{"formula": "Ta4BaK3O12", "sg": "No. 229", "xc": "r²SCAN", "cell volume V [Å³]": 518.8, "number of atoms in the cell": 40}